Simulation summary

DFT (r2SCAN) gives PtTbGe (Pnma) a cell volume of 233.3 Å³, a number of atoms in the cell of 12 and a volume per atom of 19.44 Å³.
PET-OMAD-S (machine-learned potential) gives AuTi2B2 (Cmmm) a cell volume of 115.0 Å³ and a number of formula units Z of 2.
SevenNet-l3i5 (machine-learned potential) gives scheelite-type WBaO4 (I41/a) a cell volume (24 atoms) of 424.9 Å³.
DFT-PBE gives rock-salt SrS a cell volume (Z = 4) of 222.9 Å³ and a volume per atom of 27.87 Å³.